{"compound": "CdPd5", "space_group": "Cmmm", "method": "r²SCAN", "Pd 4d PDOS per atom integrated over occupied states": 9.4, "palladium 4d band centre (filled states only, Fermi level at zero) [eV]": -2.34, "Cd 4d PDOS per atom integrated over occupied states": 10, "cadmium 4d band centre (filled states only, Fermi level at zero) [eV]": -8.58}
{"compound": "β-I2Pt", "space_group": "P21/c", "method": "r²SCAN+rVV10", "Pt 5d PDOS per atom integrated over occupied states": 8.9, "Pt 5d-band center vs. VBM (occupied states) [eV]": -2.22, "I 5p PDOS per atom integrated over occupied states": 5.0, "I 5p-band center vs. VBM (occupied states) [eV]": -2.84}
{"compound": "AgBi3Li2Se6", "space_group": "C2/m", "method": "r²SCAN", "Ag 4d PDOS per atom integrated over occupied states": 9.9, "Ag 4d-band center vs. VBM (occupied states) [eV]": -3.50, "Bi 6s PDOS per atom integrated over occupied states": 2.0, "Bi 6s-band center vs. VBM (occupied states) [eV]": -10.56, "Bi 6p PDOS per atom integrated over occupied states": 2.3, "Se 4p PDOS per atom integrated over occupied states": 4.7}
{"compound": "BaLuCuFeO5", "space_group": "P4mm", "method": "r²SCAN+U", "Cu 3d PDOS per atom integrated over occupied states": 9.2, "Cu 3d-band center vs. VBM (occupied states) [eV]": -3.79, "Fe 3d PDOS per atom integrated over occupied states": 5.7, "Fe 3d-band center vs. VBM (occupied states) [eV]": -5.57, "O 2p PDOS per atom integrated over occupied states": 5.2, "O 2p-band center vs. VBM (occupied states) [eV]": -2.80}
{"compound": "CaLaMnNbO6", "space_group": "Pc", "method": "r²SCAN+U", "La 5d PDOS per atom integrated over occupied states": 1.2, "La 5d-band center vs. VBM (occupied states) [eV]": -3.78, "La 4f PDOS per atom integrated over occupied states": 0.2, "La 4f-band center vs. VBM (occupied states) [eV]": -2.77, "Mn 3d PDOS per atom integrated over occupied states": 5.2, "Mn 3d-band center vs. VBM (occupied states) [eV]": -2.40}
{"compound": "Nb3RuTa4", "space_group": "P4/mmm", "method": "r²SCAN", "Ta 5d PDOS per atom integrated over occupied states": 3.9, "tantalum 5d band centre (filled states only, Fermi level at zero) [eV]": -2.02, "Nb 4d PDOS per atom integrated over occupied states": 4.3, "niobium 4d band centre (filled states only, Fermi level at zero) [eV]": -1.80, "Ru 4d PDOS per atom integrated over occupied states": 7.3, "ruthenium 4d band centre (filled states only, Fermi level at zero) [eV]": -3.12}
{"compound": "CaNpO6Ra2", "space_group": "C2/m", "method": "r²SCAN+U", "Np 6d PDOS per atom integrated over occupied states": 1.8, "Np 6d-band center vs. VBM (occupied states) [eV]": -2.71, "Np 5f PDOS per atom integrated over occupied states": 3.6, "Np 5f-band center vs. VBM (occupied states) [eV]": -1.12, "O 2p PDOS per atom integrated over occupied states": 4.9, "O 2p-band center vs. VBM (occupied states) [eV]": -1.59}
{"compound": "HfMg15", "space_group": "P-6m2", "method": "r²SCAN", "Hf 5d PDOS per atom integrated over occupied states": 4.1, "hafnium 5d band centre (filled states only, Fermi level at zero) [eV]": -1.14}
{"compound": "Ac3BiO14Sn4", "space_group": "R-3m", "method": "r²SCAN", "O 2p PDOS per atom integrated over occupied states": 4.9, "O 2p-band center vs. VBM (occupied states) [eV]": -1.75}
{"compound": "Al2Br8KTl", "space_group": "R-3", "method": "r²SCAN+rVV10", "K 3p PDOS per atom integrated over occupied states": 6.0, "K 3p-band center vs. VBM (occupied states) [eV]": -11.89, "Tl 6s PDOS per atom integrated over occupied states": 2.0, "Tl 6s-band center vs. VBM (occupied states) [eV]": -3.16, "Tl 6p PDOS per atom integrated over occupied states": 0.6, "Al 3p PDOS per atom integrated over occupied states": 1.6}
{"compound": "CsF9V3", "space_group": "P6/mmm", "method": "r²SCAN+U", "Cs 5p PDOS per atom integrated over occupied states": 6.0, "cesium 5p band centre (filled states only, Fermi level at zero) [eV]": -9.04, "V 3d PDOS per atom integrated over occupied states": 3.1, "vanadium 3d band centre (filled states only, Fermi level at zero) [eV]": -2.72, "F 2p PDOS per atom integrated over occupied states": 5.7, "fluorine 2p band centre (filled states only, Fermi level at zero) [eV]": -6.32}
{"compound": "CoF8Ni3", "space_group": "C222", "method": "r²SCAN+U", "Ni 3d PDOS per atom integrated over occupied states": 8.1, "Ni 3d-band center vs. VBM (occupied states) [eV]": -2.59, "Co 3d PDOS per atom integrated over occupied states": 7.1, "Co 3d-band center vs. VBM (occupied states) [eV]": -2.06, "F 2p PDOS per atom integrated over occupied states": 5.7, "F 2p-band center vs. VBM (occupied states) [eV]": -3.96}
{"compound": "Pd2YZn", "space_group": "P63/mmc", "method": "r²SCAN", "Y 4d PDOS per atom integrated over occupied states": 2.0, "yttrium 4d band centre (filled states only, Fermi level at zero) [eV]": -2.59, "Pd 4d PDOS per atom integrated over occupied states": 9.4, "palladium 4d band centre (filled states only, Fermi level at zero) [eV]": -3.23, "Zn 3d PDOS per atom integrated over occupied states": 10, "zinc 3d band centre (filled states only, Fermi level at zero) [eV]": -7.32}
{"compound": "Br6K2Np", "space_group": "P-31m", "method": "r²SCAN+rVV10", "K 3p PDOS per atom integrated over occupied states": 6.0, "K 3p-band center vs. VBM (occupied states) [eV]": -12.23, "Np 6d PDOS per atom integrated over occupied states": 2.2, "Np 5f PDOS per atom integrated over occupied states": 3.9, "Np 5f-band center vs. VBM (occupied states) [eV]": -0.65, "Br 4p PDOS per atom integrated over occupied states": 5.4}
{"compound": "Hg3Se2Tl", "space_group": "C2/m", "method": "r²SCAN+rVV10", "Tl 6s PDOS per atom integrated over occupied states": 1.9, "thallium 6s band centre (filled states only, Fermi level at zero) [eV]": -5.20, "Tl 6p PDOS per atom integrated over occupied states": 1.0, "Hg 5d PDOS per atom integrated over occupied states": 10, "mercury 5d band centre (filled states only, Fermi level at zero) [eV]": -7.25, "Se 4p PDOS per atom integrated over occupied states": 4.8}
{"compound": "Cu6Sb4Sr", "space_group": "P-6", "method": "r²SCAN", "Cu 3d PDOS per atom integrated over occupied states": 9.8, "copper 3d band centre (filled states only, Fermi level at zero) [eV]": -3.37, "Sb 5s PDOS per atom integrated over occupied states": 1.8, "antimony 5s band centre (filled states only, Fermi level at zero) [eV]": -9.70, "Sb 5p PDOS per atom integrated over occupied states": 3.9, "antimony 5p band centre (filled states only, Fermi level at zero) [eV]": -3.63}
{"compound": "MnCo3", "space_group": "P-6m2", "method": "r²SCAN", "Mn 3d PDOS per atom integrated over occupied states": 5.8, "manganese 3d band centre (filled states only, Fermi level at zero) [eV]": -2.36, "Co 3d PDOS per atom integrated over occupied states": 7.8, "cobalt 3d band centre (filled states only, Fermi level at zero) [eV]": -2.52}
{"compound": "AlCu", "space_group": "Cm", "method": "r²SCAN", "Cu 3d PDOS per atom integrated over occupied states": 9.7, "copper 3d band centre (filled states only, Fermi level at zero) [eV]": -4.24, "Al 3p PDOS per atom integrated over occupied states": 2.5, "aluminum 3p band centre (filled states only, Fermi level at zero) [eV]": -4.76}
{"compound": "Ni2Zn13", "space_group": "P-1", "method": "r²SCAN", "Ni 3d PDOS per atom integrated over occupied states": 9.1, "nickel 3d band centre (filled states only, Fermi level at zero) [eV]": -1.76, "Zn 3d PDOS per atom integrated over occupied states": 10, "zinc 3d band centre (filled states only, Fermi level at zero) [eV]": -7.76}
{"compound": "CoIr2Ge4", "space_group": "C2/m", "method": "r²SCAN", "Ge 4p PDOS per atom integrated over occupied states": 2.6, "germanium 4p band centre (filled states only, Fermi level at zero) [eV]": -3.65}
{"compound": "GaRuY4", "space_group": "C2/c", "method": "r²SCAN", "Y 4d PDOS per atom integrated over occupied states": 1.9, "yttrium 4d band centre (filled states only, Fermi level at zero) [eV]": -1.54, "Ru 4d PDOS per atom integrated over occupied states": 7.5, "ruthenium 4d band centre (filled states only, Fermi level at zero) [eV]": -2.11, "Ga 4s PDOS per atom integrated over occupied states": 1.2, "gallium 4s band centre (filled states only, Fermi level at zero) [eV]": -6.16}
{"compound": "H4MgSr", "space_group": "Cmc21", "method": "r²SCAN", "H 1s PDOS per atom integrated over occupied states": 1.7, "H 1s-band center vs. VBM (occupied states) [eV]": -2.28}
{"compound": "CsSi3O6(OH)", "space_group": "P212121", "method": "r²SCAN", "Cs 5p PDOS per atom integrated over occupied states": 6.0, "Cs 5p-band center vs. VBM (occupied states) [eV]": -5.73, "H 1s PDOS per atom integrated over occupied states": 0.4, "H 1s-band center vs. VBM (occupied states) [eV]": -6.01, "Si 3p PDOS per atom integrated over occupied states": 0.9, "Si 3p-band center vs. VBM (occupied states) [eV]": -4.92}
{"compound": "Cl6FrRu", "space_group": "R-3m", "method": "r²SCAN+rVV10", "Ru 4d PDOS per atom integrated over occupied states": 6.0, "Ru 4d-band center vs. VBM (occupied states) [eV]": -3.84, "Cl 3p PDOS per atom integrated over occupied states": 5.3, "Cl 3p-band center vs. VBM (occupied states) [eV]": -1.80}